DFT results

With r2SCAN+U+rVV10, we obtain for Rb$_{2}$Mn$_{2}$Pd$_{3}$Br$_{12}$ [P2$_{1}$/m] a calculated smallest direct gap of 1.20 eV.
With HSE06 hybrid DFT, we obtain for Zr(SeO3)F2 [Pnma] a calculated smallest direct gap of 5.79 eV.
Calculations on SrReN$_{3}$ [C2/c] with DFT (PBE) yield a calculated smallest direct gap of 2.14 eV.
Calculations on chromium(II) oxide [P4/mmm] with r2SCAN meta-GGA yield a calculated smallest direct gap of 1.62 eV.
Calculations on AgCa$_{2}$LaS$_{4}$ [Cmmm] with HSE06 hybrid DFT yield a calculated smallest direct gap of 3.30 eV.
With HSE06 hybrid DFT, we obtain for ZnBe$_{2}$S$_{3}$ [Imm2] a calculated smallest direct gap of 4.13 eV.
Calculations on Be$_{5}$Ga$_{4}$B$_{6}$S$_{20}$ [I-4] with HSEsol yield a calculated smallest direct gap of 3.37 eV and an energy above the convex hull of competing phases of 14 meV atom⁻¹.
With HSE06 hybrid DFT, we obtain for TaSeF3 [Cmc2_1, No. 36] a calculated smallest direct gap of 2.94 eV.